Calculations on ZnWN2 (P63/mmc) with PBEsol yield a minimum optical phonon frequency ω$_{min}$ at the Γ point (imaginary modes negative) of 49.76 1/cm, a ⟨ε$_∞$⟩ of 12.69 and a mean long-wavelength refractive index of 3.562.

With r2SCAN, we obtain for Ag$_3$Au$_2$Zn$_2$ (No. 71) an interband contribution to ε$_2$ at 3 eV of 6.6 and an interband contribution to ε$_2$ at 5 eV of 3.9.

Calculations on a small electron polaron in Cd$_3$SiO$_5$ (No. 129) with r2SCAN (remark: no self-trapped carrier was found) yield a self-trapping energy of 0.00 eV.

With r2SCAN, we obtain for Sr4AuGa3 (Pmm2) a minimum gold–gallium bond distance d$_{min}$ of 2.59 angstrom, a closest Ga–Ga contact distance of 2.61 angstrom, a minimum strontium–gallium bond distance d$_{min}$ of 3.31 angstrom and a minimum strontium–gold bond distance d$_{min}$ of 3.33 angstrom.

With r2SCAN, we obtain for NaMg4Os2H13 (P63/mmc) a V$_{zz}$(Na) of -2.67 ×10²¹ V/m², a Na-site field-gradient asymmetry parameter of 0.00, a modulus of the sodium nuclear quadrupole coupling e²Qq/h of 6.72 MHz and a highest ν$_{NQR}$(Na) of 3.36 MHz.

Calculations on RbPrTe$_4$ (No. 125) with r2SCAN and r2SCAN+rVV10 yield a clamped-ion dielectric permittivity ε(∞) of 8.45, an ionic contribution to the dielectric constant of 2.79, an index of refraction of 2.91, an optical birefringence of 1.087, a normal-incidence reflectivity from ε$_∞$ of 0.238 and an electronic contribution to the polarizability of 37.4 Å³ per formula unit.

With r2SCAN with HSE06 band edges, we obtain for As on Ta's site in B-Ta2O5 (C2/c) a transition level ε(+1/0) measured from the VBM of 0.84 eV, a transition level ε(+1/0) measured down from the CBM of 3.85 eV, a transition level ε(0/-2) measured from the VBM of 3.04 eV and a transition level ε(0/-2) measured down from the CBM of 1.66 eV.

Calculations on KCuAm$_2$Se$_4$ (No. 63) with r2SCAN+rVV10 yield a μ$_{0M}$ of 0.66 T and a DOS spin polarization at E$_F$ of 100 %.

Calculations on the (4 0 -1) surface plane of CrTi$_2$S$_6$ (No. 12) (S-terminated, with Ti beneath) with r2SCAN+rVV10 yield a surface energy σ of 0.31 J m-2.

With r2SCAN, we obtain for Sr$_2$Pd$_6$AlP (No. 166) a modulus of the aluminum nuclear quadrupole coupling e²Qq/h of 21.2 MHz, a highest ν$_{NQR}$(Al) of 6.35 MHz, a V$_{zz}$(P) of 2.70 ×10²¹ V/m² and a P-site field-gradient asymmetry parameter of 0.00.

Calculations on CaSc$_2$TiO$_6$ (No. 148) (lattice parameters set to CaSc$_2$HfO$_6$ values) with r2SCAN+rVV10 yield a theoretical E$_g$^dir of 3.855 eV.

With r2SCAN, we obtain for Tb$_2$GeNbN$_5$ (No. 36) a m$_e$* (DOS) of 0.57 m0, an effective density of states in the conduction band at 300 K of 1.1e+19 per cm³, an energy separation to the next conduction band of 0.89 eV, a hole effective mass of 0.92 m0, a m*$_{DOS}$,h of 0.96 m0 and a N$_v$ at 300 K of 2.4e+19 per cm³.

With r2SCAN, we obtain for Tb$_2$S$_3$ (No. 62) (T = 600 K) an ω at 50% κ$_{ph}$ accumulation (100 nm grains) of 58 1/cm and an ω at 90% κ$_{ph}$ accumulation (100 nm grains) of 136 1/cm.

Calculations on Mg$_6$Pt (No. 63) with r2SCAN yield an optical reflectivity R at 450 nm of 77 %, an optical reflectivity R at 550 nm of 80 %, an optical reflectivity R at 633 nm of 80 % and an optical reflectivity R at 650 nm of 80 %.

With r2SCAN+rVV10 shifted to the HSE06 gap, we obtain for Cu$_2$CrS$_4$ (No. 111) a theoretical offset of the absorption onset above the band gap of 0.58 eV, an absorption threshold for vertical transitions at α = 10 μm⁻¹ of 1.93 eV, a direct absorption coefficient at 589 nm of 24 per μm and a maximum theoretical PV efficiency for a 0.5-micrometer-thick absorber (direct absorption only) of 16.6 %.

With r2SCAN+SOC, we obtain for ZrNbW$_2$Ge$_2$ (No. 99) (lattice parameters set to ZrNbV$_2$Ge$_2$ values) a density of electronic states g(E) within roughly 0.2 eV on either side of the Fermi level of 0.466 states/eV per atom.

With r2SCAN, we obtain for NiPt$_3$Zn$_2$ (No. 123) an average volume of nickel atoms by Bader partitioning of 9.8 Å³, an average volume of platinum atoms by Bader partitioning of 17.8 Å³ and an average volume of zinc atoms by Bader partitioning of 9.9 Å³.

With LDA, we obtain for BiSbV2O8 (I-4) an E$_{form}$ of -2.25 eV per atom.

With r2SCAN, we obtain for NaSm$_3$GeS$_7$ (No. 173) an E$_{form}$ of -1.80 eV per atom.

Calculations on NiPtF6 (R-3) with SevenNet-0 (machine-learned potential) (remark: without LO-TO splitting) yield a highest phonon wavenumber at q = 0 (without LO–TO splitting) of 580 1/cm.

Calculations on C$_2$H$_9$B$_3$Cl$_2$N$_4$ (No. 2) with r2SCAN+rVV10 yield a theoretical E$_g$ of 4.47 eV.

With r2SCAN, we obtain for the (1 1 0) surface plane of MnP-type WP (No. 62) (t$_{film}$ = 4.2 Å) a density of electronic states g(E) within roughly 0.2 eV on either side of the Fermi level of 0.448 states/eV per atom.

With r2SCAN, we obtain for Ag$_6$PtF$_{12}$ (No. 148) an incompressibility of 63 GPa.

Calculations on cementite-type Ni$_3$C with r2SCAN yield a (ρλ)_max (worst transport axis) of 18.3 ×10⁻¹⁶ Ω m².

Calculations on a-Co$_{65}$Ni$_{20}$P$_{15}$ with r2SCAN (remark: a learned potential made the glass) yield a gravimetric density of 8.306 g/cm3, a mean coordination of 12.12, a mean nearest-neighbour bond distance of 2.477 angstrom and an E$_{form}$ of -0.058 eV per atom.

With PBEsol, we obtain for ordered Sn$_{0.2}$Ge$_{0.8}$Se$_{0.6}$Te$_{0.4}$ (No. 107) a volume per atom of 24.8 Å^3/atom.

Calculations on CaBiCr$_2$O$_8$ (No. 22) with HSE06 yield a largest absolute integrated magnetization in any Cr atomic sphere of 0.75 μ_B.

Calculations on a F atom occupying an O lattice site adjacent to a P atom occupying a Si lattice site in Si$_2$N$_2$O (No. 36) with r2SCAN (remark: the host may rearrange around F_O(0)) yield a binding energy E$_b$ (F$_{O}^{0}$ + P$_{Si}^{+1}$ → (F$_{O}$-P$_{Si}$)$^{+1}$, energy cost of separating the pair) of 1.22 eV.

Calculations on free holes in ZnC$_4$O$_4$·2H$_2$O (No. 15) with r2SCAN + SOC (remark: The holes are so heavy that they may hop rather than move in bands, which the calculation assumes) yield a S (600 K, doping 1e+18 cm⁻³) of 808 μV/K, a S (600 K, doping 1e+19 cm⁻³) of 610 μV/K, a S (600 K, doping 1e+20 cm⁻³) of 412 μV/K and a S (600 K, doping 1e+21 cm⁻³) of 214 μV/K.

Calculations on an O atom occupying an As lattice site in orthorhombic antiperovskite Ca$_3$AsN with HSE06 yield a transition level ε(+1/0) measured from the VBM of 1.12 eV, a transition level ε(+1/0) measured down from the CBM of 0.58 eV, a transition level ε(0/-1) measured from the VBM of 1.51 eV and a transition level ε(0/-1) measured down from the CBM of 0.19 eV.

Calculations on holes in Ag2SiS3 (P21/c) with HSE06 + SOC yield a highest power factor normalised by the relaxation time at 300 K of 8.5 ×10¹⁰ W/(m K² s) and a highest power factor normalised by the relaxation time at 600 K of 14 ×10¹⁰ W/(m K² s).

With HSE06, we obtain for a N atom occupying an O lattice site adjacent to the F interstitial in monoclinic ZrO$_2$ (No. 14) (remark: N_O–F_i(+4) can rearrange into a lower defect; the host may rearrange around N_O–F_i(+4); N_O–F_i(+3) can rearrange into a lower defect; the host may rearrange around N_O–F_i(+3); N_O–F_i can rearrange into a lower defect) a transition level ε(+4/+3) measured from the VBM of 0.92 eV and a transition level ε(+4/+3) measured down from the CBM of 4.29 eV.